Simulation summary

Hf3GeO8 (I-42m), interstitial O
functional: r2SCAN with HSE06 band edges
E_ZPL (electron capture, initial charge 0): 3.59 eV
classical barrier for electron capture by multiphonon emission at a center of charge 0: 0.00 eV